1. tetragonal La5Zn4Ga in P4/mmm: r2SCAN meta-GGA magnetisation μ_0M 0.018 T, spin polarization at the Fermi level 7 %